First-principles data

Compound; Space group; System; Functional; Remark; Result
MgAl2SiN4; I-42m; at 600 K; r2SCAN meta-GGA; -; "lattice thermal conductivity 51 W/m-K; monoisotopic lattice thermal conductivity 53 W/m-K; phonon thermal conductivity for a grain size of 100 nm 31 W/m-K; phonon thermal diffusivity Dph 15 mm²/s; heat capacity at constant volume (Cv) 3.41 MJ/(m³ K); mode-heat-capacity-weighted average anharmonic linewidth as a percentage of frequency 0.58"
orthorhombic Sm(OH)2Cl; Pnma, No. 62; 300 K; r2SCAN meta-GGA; -; "lattice thermal conductivity 4.2 W/m-K; monoisotopic lattice thermal conductivity 4.3 W/m-K; phonon thermal conductivity for a grain size of 100 nm 3.2 W/m-K; phonon thermal diffusivity Dph 1.9 mm²/s; heat capacity at constant volume (Cv) 2.26 MJ/(m³ K)"
triclinic Ba3Ge2B6O16; P-1, No. 2; 600 K; r2SCAN meta-GGA; -; "lattice contribution to the thermal conductivity parallel to a 1.4 W/m-K; LTC along the b-axis 0.88 W/m-K; c-axis phonon thermal conductivity kph 1.6 W/m-K"
SbAsP2; Cm; at 600 K; r2SCAN+rVV10; -; "lattice thermal conductivity 4.7 W/m-K; monoisotopic lattice thermal conductivity 4.7 W/m-K; phonon thermal conductivity for a grain size of 100 nm 3.4 W/m-K; phonon thermal diffusivity Dph 2.7 mm²/s; heat capacity at constant volume (Cv) 1.73 MJ/(m³ K); mode-heat-capacity-weighted average anharmonic linewidth as a percentage of frequency 1.9"
rhombohedral Ca3GeN3; R-3, No. 148; 600 K; r2SCAN meta-GGA; -; "lattice thermal conductivity 3.5 W/m-K; monoisotopic lattice thermal conductivity 3.5 W/m-K; phonon thermal conductivity for a grain size of 100 nm 2.7 W/m-K; phonon thermal diffusivity Dph 1.4 mm²/s; heat capacity at constant volume (Cv) 2.43 MJ/(m³ K); mode-heat-capacity-weighted average anharmonic linewidth as a percentage of frequency 3.7"
monoclinic Al(SO4)F; C2/c, No. 15; 300 K; r2SCAN meta-GGA; -; "lattice contribution to the thermal conductivity parallel to a 7.3 W/m-K; LTC along the b-axis 7.1 W/m-K; c-axis phonon thermal conductivity kph 8.5 W/m-K"
orthorhombic Hf2Se3S; Pmn21, No. 31; 600 K; r2SCAN+rVV10; -; "lattice thermal conductivity 3.4 W/m-K; monoisotopic lattice thermal conductivity 3.4 W/m-K; phonon thermal conductivity for a grain size of 100 nm 2.3 W/m-K; phonon thermal diffusivity Dph 2.1 mm²/s; heat capacity at constant volume (Cv) 1.64 MJ/(m³ K); mode-heat-capacity-weighted average anharmonic linewidth as a percentage of frequency 5.3"
rhombohedral CaVO2; R-3m, No. 166; 300 K; r2SCAN+U; -; "lattice thermal conductivity 31 W/m-K; monoisotopic lattice thermal conductivity 32 W/m-K; phonon thermal conductivity for a grain size of 100 nm 18 W/m-K; phonon thermal diffusivity Dph 11 mm²/s; heat capacity at constant volume (Cv) 2.87 MJ/(m³ K); mode-heat-capacity-weighted average anharmonic linewidth as a percentage of frequency 0.69"
monoclinic KLiMnO2; C2/m, No. 12; 300 K; r2SCAN+U; -; "lattice thermal conductivity 2.6 W/m-K; monoisotopic lattice thermal conductivity 2.6 W/m-K; phonon thermal conductivity for a grain size of 100 nm 2.2 W/m-K; phonon thermal diffusivity Dph 1.0 mm²/s; heat capacity at constant volume (Cv) 2.54 MJ/(m³ K); mode-heat-capacity-weighted average anharmonic linewidth as a percentage of frequency 3.6"
tetragonal Cu2InAlTe4; I-42m, No. 121; 300 K; r2SCAN+rVV10; -; "lattice thermal conductivity 8.9 W/m-K; monoisotopic lattice thermal conductivity 9.1 W/m-K; phonon thermal conductivity for a grain size of 100 nm 3.6 W/m-K; phonon thermal diffusivity Dph 6.4 mm²/s; heat capacity at constant volume (Cv) 1.39 MJ/(m³ K); mode-heat-capacity-weighted average anharmonic linewidth as a percentage of frequency 1.2"
tetragonal spinel ferrous chromite; -; 600 K; r2SCAN+U; -; "lattice thermal conductivity 8.4 W/m-K; monoisotopic lattice thermal conductivity 8.4 W/m-K; phonon thermal conductivity for a grain size of 100 nm 5.6 W/m-K; phonon thermal diffusivity Dph 2.3 mm²/s; heat capacity at constant volume (Cv) 3.60 MJ/(m³ K); mode-heat-capacity-weighted average anharmonic linewidth as a percentage of frequency 2.2"
tetragonal V8N; P42/mnm, No. 136; 300 K; r2SCAN meta-GGA; "metallic, and in good metals electrons carry most of the heat; the lattice part leaves out scattering by electrons, so may be too high"; "lattice thermal conductivity 42 W/m-K; monoisotopic lattice thermal conductivity 42 W/m-K; phonon thermal conductivity for a grain size of 100 nm 24 W/m-K; phonon thermal diffusivity Dph 15 mm²/s; heat capacity at constant volume (Cv) 2.86 MJ/(m³ K); mode-heat-capacity-weighted average anharmonic linewidth as a percentage of frequency 0.26"
TlHgAsS3; Cmce; at 300 K; r2SCAN+rVV10; -; "lattice contribution to the thermal conductivity parallel to a 0.51 W/m-K; LTC along the b-axis 0.62 W/m-K; c-axis phonon thermal conductivity kph 0.33 W/m-K"
orthorhombic Zn2InPN4; Pmn21, No. 31; 600 K; r2SCAN meta-GGA; -; "lattice contribution to the thermal conductivity parallel to a 14 W/m-K; LTC along the b-axis 10 W/m-K; c-axis phonon thermal conductivity kph 13 W/m-K"
monoclinic BSF; P21/m, No. 11; 600 K; r2SCAN+rVV10; -; "lattice thermal conductivity 2.9 W/m-K; monoisotopic lattice thermal conductivity 3.0 W/m-K; phonon thermal conductivity for a grain size of 100 nm 2.7 W/m-K; phonon thermal diffusivity Dph 1.2 mm²/s; heat capacity at constant volume (Cv) 2.46 MJ/(m³ K); mode-heat-capacity-weighted average anharmonic linewidth as a percentage of frequency 6.1"
rhombohedral PbNiF6; R-3, No. 148; 300 K; r2SCAN+U; -; "lattice contribution to the thermal conductivity parallel to a 4.6 W/m-K; LTC along the b-axis 4.6 W/m-K; c-axis phonon thermal conductivity kph 6.7 W/m-K"
rhombohedral Ba3LaScS6; R-3c, No. 167; 600 K; r2SCAN+rVV10; -; "lattice contribution to the thermal conductivity parallel to a 0.99 W/m-K; LTC along the b-axis 0.99 W/m-K; c-axis phonon thermal conductivity kph 1.4 W/m-K"
orthorhombic Cs2LiNd(BO3)2; Pbcm, No. 57; 300 K; r2SCAN meta-GGA; -; "lattice thermal conductivity 1.0 W/m-K; monoisotopic lattice thermal conductivity 1.0 W/m-K; phonon thermal conductivity for a grain size of 100 nm 0.87 W/m-K; phonon thermal diffusivity Dph 0.54 mm²/s; heat capacity at constant volume (Cv) 1.89 MJ/(m³ K)"
Ba3MnHf2O9; P-3m1; at 600 K; r2SCAN+U; -; "lattice thermal conductivity 4.0 W/m-K; monoisotopic lattice thermal conductivity 4.0 W/m-K; phonon thermal conductivity for a grain size of 100 nm 3.0 W/m-K; phonon thermal diffusivity Dph 1.4 mm²/s; heat capacity at constant volume (Cv) 2.89 MJ/(m³ K); mode-heat-capacity-weighted average anharmonic linewidth as a percentage of frequency 3.3"
tetragonal Li3CuO3; P42/mnm, No. 136; 300 K; r2SCAN meta-GGA; -; "lattice thermal conductivity 6.0 W/m-K; monoisotopic lattice thermal conductivity 6.0 W/m-K; phonon thermal conductivity for a grain size of 100 nm 4.0 W/m-K; phonon thermal diffusivity Dph 1.9 mm²/s; heat capacity at constant volume (Cv) 3.10 MJ/(m³ K); mode-heat-capacity-weighted average anharmonic linewidth as a percentage of frequency 4.7"
tilasite (CaMg(AsO4)F); -; 300 K; r2SCAN meta-GGA; -; "lattice thermal conductivity 2.4 W/m-K; monoisotopic lattice thermal conductivity 2.4 W/m-K; phonon thermal conductivity for a grain size of 100 nm 2.2 W/m-K; phonon thermal diffusivity Dph 0.95 mm²/s; heat capacity at constant volume (Cv) 2.55 MJ/(m³ K); mode-heat-capacity-weighted average anharmonic linewidth as a percentage of frequency 4.0"
monoclinic W2Te3Se; Pm, No. 6; 600 K; r2SCAN+rVV10; "metallic, and in good metals electrons carry most of the heat; the lattice part leaves out scattering by electrons, so may be too high"; "lattice contribution to the thermal conductivity parallel to a 6.8 W/m-K; LTC along the b-axis 4.6 W/m-K; c-axis phonon thermal conductivity kph 0.44 W/m-K"
orthorhombic Li2CdSiO4; Pnma, No. 62; 300 K; r2SCAN meta-GGA; -; "lattice thermal conductivity 6.2 W/m-K; monoisotopic lattice thermal conductivity 6.3 W/m-K; phonon thermal conductivity for a grain size of 100 nm 3.7 W/m-K; phonon thermal diffusivity Dph 2.4 mm²/s; heat capacity at constant volume (Cv) 2.61 MJ/(m³ K); mode-heat-capacity-weighted average anharmonic linewidth as a percentage of frequency 1.8"
SrCu2GeS4; C2; at 300 K; r2SCAN meta-GGA; -; "lattice thermal conductivity 0.86 W/m-K; monoisotopic lattice thermal conductivity 0.87 W/m-K; phonon thermal conductivity for a grain size of 100 nm 0.71 W/m-K; phonon thermal diffusivity Dph 0.48 mm²/s; heat capacity at constant volume (Cv) 1.79 MJ/(m³ K); mode-heat-capacity-weighted average anharmonic linewidth as a percentage of frequency 6.0"
tetragonal Li2BeSiTe4; I-4, No. 82; 600 K; r2SCAN+rVV10; -; "lattice contribution to the thermal conductivity parallel to a 2.4 W/m-K; LTC along the b-axis 2.4 W/m-K; c-axis phonon thermal conductivity kph 3.1 W/m-K"
trigonal Ba2SrBi2; P-3m1, No. 164; 300 K; r2SCAN+rVV10; -; "lattice thermal conductivity 0.91 W/m-K; monoisotopic lattice thermal conductivity 0.92 W/m-K; phonon thermal conductivity for a grain size of 100 nm 0.67 W/m-K; phonon thermal diffusivity Dph 0.98 mm²/s; heat capacity at constant volume (Cv) 0.93 MJ/(m³ K); mode-heat-capacity-weighted average anharmonic linewidth as a percentage of frequency 3.2"
Sr3Ge2P4; P21/c; at 600 K; r2SCAN+rVV10; -; "lattice thermal conductivity 2.3 W/m-K; monoisotopic lattice thermal conductivity 2.3 W/m-K; phonon thermal conductivity for a grain size of 100 nm 1.7 W/m-K; phonon thermal diffusivity Dph 1.4 mm²/s; heat capacity at constant volume (Cv) 1.61 MJ/(m³ K); mode-heat-capacity-weighted average anharmonic linewidth as a percentage of frequency 2.7"
tetragonal Sr4CaS5; I4/mmm, No. 139; 300 K; r2SCAN+rVV10; -; "lattice contribution to the thermal conductivity parallel to a 10 W/m-K; LTC along the b-axis 10 W/m-K; c-axis phonon thermal conductivity kph 6.7 W/m-K"
monoclinic Li2AlO(BO3); P21/c, No. 14; 300 K; r2SCAN meta-GGA; -; "lattice thermal conductivity 7.8 W/m-K; monoisotopic lattice thermal conductivity 7.9 W/m-K; phonon thermal conductivity for a grain size of 100 nm 5.0 W/m-K; phonon thermal diffusivity Dph 3.1 mm²/s; heat capacity at constant volume (Cv) 2.55 MJ/(m³ K); mode-heat-capacity-weighted average anharmonic linewidth as a percentage of frequency 2.1"
triclinic Y4Zr3O12; P1, No. 1; 300 K; r2SCAN meta-GGA; -; "lattice thermal conductivity 3.2 W/m-K; monoisotopic lattice thermal conductivity 3.2 W/m-K; phonon thermal conductivity for a grain size of 100 nm 2.4 W/m-K; phonon thermal diffusivity Dph 1.3 mm²/s; heat capacity at constant volume (Cv) 2.48 MJ/(m³ K); mode-heat-capacity-weighted average anharmonic linewidth as a percentage of frequency 3.1"
monoclinic Co2O(PO4); C2/c, No. 15; 300 K; r2SCAN+U; -; "lattice contribution to the thermal conductivity parallel to a 7.8 W/m-K; LTC along the b-axis 7.1 W/m-K; c-axis phonon thermal conductivity kph 6.1 W/m-K"
orthorhombic Ba2MnTeSe2; Pnma, No. 62; 300 K; r2SCAN+rVV10; -; "lattice thermal conductivity 1.7 W/m-K; monoisotopic lattice thermal conductivity 1.7 W/m-K; phonon thermal conductivity for a grain size of 100 nm 1.3 W/m-K; phonon thermal diffusivity Dph 1.3 mm²/s; heat capacity at constant volume (Cv) 1.26 MJ/(m³ K); mode-heat-capacity-weighted average anharmonic linewidth as a percentage of frequency 1.3"